DFT results

Within PBEsol+DMFT, monoclinic Hf₂FeCo₆ [C2/m] (+3% biaxial strain in the (010) plane) is found to have a maximum long-time d-shell magnetic moment in the paramagnetic phase of 1.308 μB, a highest instantaneous on-site magnetic moment of the d electrons of 2.094 μB and a quasiparticle mass enhancement factor m*/mb of 2.059.
Within PBEsol+DMFT, monoclinic Mo₂WVSe₅Te₃ [Pm] (at 3 GPa) is found to have a maximum long-time d-shell magnetic moment in the paramagnetic phase of 0.358 μB, a highest instantaneous on-site magnetic moment of the d electrons of 1.872 μB and a quasiparticle mass enhancement factor m*/mb of 1.182.
Within PBEsol+DMFT, tetragonal MgFePd₆ [P4/mmm] (+1% biaxial strain in the (001) plane) is found to have a maximum long-time d-shell magnetic moment in the paramagnetic phase of 2.943 μB and a highest instantaneous on-site magnetic moment of the d electrons of 3.060 μB.
tetragonal MnCoN₂ [P4̄m2] (2 + 2 superlattice) was studied in PBEsol+DMFT, where its maximum long-time d-shell magnetic moment in the paramagnetic phase equals 1.025 μB, its highest instantaneous on-site magnetic moment of the d electrons equals 2.213 μB and its quasiparticle mass enhancement factor m*/mb equals 2.058.
Within PBEsol+DMFT, tetragonal TiWN₂ [I4₁/amd] is found to have a maximum long-time d-shell magnetic moment in the paramagnetic phase of 0.089 μB, a highest instantaneous on-site magnetic moment of the d electrons of 1.450 μB and a quasiparticle mass enhancement factor m*/mb of 1.078.
rhombohedral BiFeO₃ [R3c] (-3% biaxial strain in the (0001) plane, other dimensions held) was studied in PBEsol+DMFT, where its maximum long-time d-shell magnetic moment in the paramagnetic phase equals 4.654 μB and its highest instantaneous on-site magnetic moment of the d electrons equals 4.685 μB.
Neutral H in an interstitial position in hexagonal VMo₂NbSe₈ [P6̄m2] (36-atom cell) was studied in PBEsol+DMFT, where its maximum long-time d-shell magnetic moment in the paramagnetic phase equals 0.423 μB and its highest instantaneous on-site magnetic moment of the d electrons equals 1.857 μB.
Within PBEsol+DMFT, CdLa2MnO6 [R-3] is found to have a maximum long-time d-shell magnetic moment in the paramagnetic phase of 2.959 μB and a highest instantaneous on-site magnetic moment of the d electrons of 3.161 μB.
Within PBEsol+DMFT, cubic MgSnNi₂ [Fm3̄m] is found to have a maximum long-time d-shell magnetic moment in the paramagnetic phase of 0.054 μB, a highest instantaneous on-site magnetic moment of the d electrons of 0.892 μB and a quasiparticle mass enhancement factor m*/mb of 1.237.
cubic MoCr₄Al [F4̄3m] (-0.75% uniaxial strain along [110]) was studied in PBEsol+DMFT, where its maximum long-time d-shell magnetic moment in the paramagnetic phase equals 0.163 μB, its highest instantaneous on-site magnetic moment of the d electrons equals 1.937 μB and its quasiparticle mass enhancement factor m*/mb equals 1.223.
Within PBEsol+DMFT, trigonal TiIrCuAl₅ [P3m1] (+2% biaxial strain in the (0001) plane) is found to have a maximum long-time d-shell magnetic moment in the paramagnetic phase of 0.318 μB, a highest instantaneous on-site magnetic moment of the d electrons of 1.701 μB and a quasiparticle mass enhancement factor m*/mb of 1.147.
Within PBEsol+DMFT, a C dopant on a N site in cubic Mn₃AuN [Pm3̄m] (1 in 8) (remark: not the ground state) is found to have a maximum long-time d-shell magnetic moment in the paramagnetic phase of 3.547 μB and a highest instantaneous on-site magnetic moment of the d electrons of 3.712 μB.
orthorhombic YTiB₄ [Immm] (on the lattice of YZrB4) was studied in PBEsol+DMFT, where its maximum long-time d-shell magnetic moment in the paramagnetic phase equals 0.106 μB, its highest instantaneous on-site magnetic moment of the d electrons equals 1.546 μB and its quasiparticle mass enhancement factor m*/mb equals 1.093.
Within PBEsol+DMFT, tetragonal Co₂AgCu₃ [P4/mmm] (on the lattice of Pt2AgCu3) is found to have a maximum long-time d-shell magnetic moment in the paramagnetic phase of 1.669 μB and a highest instantaneous on-site magnetic moment of the d electrons of 1.868 μB.
rhombohedral LaCuF₆ [R3̄m] (on the lattice of AcCuF6) was studied in PBEsol+DMFT, where its maximum long-time d-shell magnetic moment in the paramagnetic phase equals 1.790 μB and its highest instantaneous on-site magnetic moment of the d electrons equals 1.839 μB.
Within PBEsol+DMFT, hexagonal Zr₃NiLiCuAl₃ [P6̄2c] (at 12 GPa) is found to have a maximum long-time d-shell magnetic moment in the paramagnetic phase of 0.004 μB, a highest instantaneous on-site magnetic moment of the d electrons of 0.989 μB and a quasiparticle mass enhancement factor m*/mb of 1.009.
Within PBEsol+DMFT, cubic CoIn₂ [Fm3̄m] (on the lattice of PdIn2) is found to have a maximum long-time d-shell magnetic moment in the paramagnetic phase of 0.551 μB, a highest instantaneous on-site magnetic moment of the d electrons of 1.487 μB and a quasiparticle mass enhancement factor m*/mb of 1.769.
Within PBEsol+DMFT, NiAuSn4 [P4/mmm] is found to have a maximum long-time d-shell magnetic moment in the paramagnetic phase of 0.041 μB, a highest instantaneous on-site magnetic moment of the d electrons of 0.952 μB and a quasiparticle mass enhancement factor m*/mb of 1.074.
rhombohedral Cs₄CrSiBr₁₂ [R3̄m] was studied in PBEsol+DMFT, where its maximum long-time d-shell magnetic moment in the paramagnetic phase equals 3.148 μB and its highest instantaneous on-site magnetic moment of the d electrons equals 3.374 μB.
Fe substituting for Mn in MnAgAl2 [P4/mmm] (1 in 8) was studied in PBEsol+DMFT, where its maximum long-time d-shell magnetic moment in the paramagnetic phase equals 2.504 μB and its highest instantaneous on-site magnetic moment of the d electrons equals 2.915 μB.
trigonal Fe₂Co₃Sn [P3̄m1] was studied in PBEsol+DMFT, where its maximum long-time d-shell magnetic moment in the paramagnetic phase equals 2.608 μB and its highest instantaneous on-site magnetic moment of the d electrons equals 2.798 μB.
Within PBEsol+DMFT, rhombohedral FePt₄ [R3̄m] is found to have a maximum long-time d-shell magnetic moment in the paramagnetic phase of 2.738 μB and a highest instantaneous on-site magnetic moment of the d electrons of 2.924 μB.
orthorhombic SrCu₂O₃ [Cmmm] (+2.4% shear strain between [001] and [010]) was studied in PBEsol+DMFT, where its maximum long-time d-shell magnetic moment in the paramagnetic phase equals 0.796 μB and its highest instantaneous on-site magnetic moment of the d electrons equals 0.921 μB.
monoclinic CoGeSTe [Cm] (on the lattice of SnGeSTe) was studied in PBEsol+DMFT, where its maximum long-time d-shell magnetic moment in the paramagnetic phase equals 1.545 μB and its highest instantaneous on-site magnetic moment of the d electrons equals 1.804 μB.
orthorhombic CuCoSnSe₄ [Imma] (+3% biaxial strain in the (001) plane) was studied in PBEsol+DMFT, where its maximum long-time d-shell magnetic moment in the paramagnetic phase equals 0.154 μB and its highest instantaneous on-site magnetic moment of the d electrons equals 1.349 μB.
tetragonal Fe₆Ga₂N [P4/mmm] (+2.4% biaxial strain in the (001) plane) was studied in PBEsol+DMFT, where its maximum long-time d-shell magnetic moment in the paramagnetic phase equals 1.610 μB, its highest instantaneous on-site magnetic moment of the d electrons equals 2.245 μB and its quasiparticle mass enhancement factor m*/mb equals 3.628.
trigonal TiPtS₂Se₂ [P3m1] was studied in PBEsol+DMFT, where its maximum long-time d-shell magnetic moment in the paramagnetic phase equals 0.064 μB and its highest instantaneous on-site magnetic moment of the d electrons equals 1.452 μB.
rhombohedral Cu₂NiMoO₆ [R3] was studied in PBEsol+DMFT, where its maximum long-time d-shell magnetic moment in the paramagnetic phase equals 1.779 μB and its highest instantaneous on-site magnetic moment of the d electrons equals 1.843 μB.